Calculated properties

Q: What does r²SCAN+rVV10 give for tetragonal LaAlN2 (I-42d)?
A: The net moment is 0.00 μB per formula unit.